Computed values

| crystal | symmetry | method | result |
|---|---|---|---|
| hafnium zirconium carbide Hf2ZrC3 | P2/m | PBEsol | cell volume V 148.6 Å³; number of formula units Z 2 |
| CuAl2O4 | Fd-3m | PET-OMat-S (machine-learned potential) | cell volume V (56 atoms) 542.9 Å³; volume per atom 9.694 Å³ |
| Bi2VO4 | P21/c | r²SCAN+U+rVV10 | cell volume V 220.4 Å³; number of atoms in the cell 14; volume per atom 15.74 Å³ |
| Hg3S2Se | Cm | PBE | cell volume V 679.9 Å³; number of formula units Z 4; volume per atom 28.33 Å³ |